Simulation summary

compound & symmetry & system & theory & remark & result \\
\hline
ScCuGe & P-62m, no. 189 & spin-orbit: if heavy & r2SCAN with the coupling to phonons & - & Sommerfeld coefficient γ in r2SCAN, with any correction for spin-orbit coupling 1.16 mJ/(mol K²) \\
Cs2MoOF5 & I4mm & -1.2% biaxial strain in the (001) plane & PBEsol & without LO-TO splitting & top optical phonon 934 cm-1 \\